At the r²SCAN level, intermetallic Ba2AuIn3Ga4 (P-4m2, no. 115) shows a N(EF) of 0.33 per eV per atom.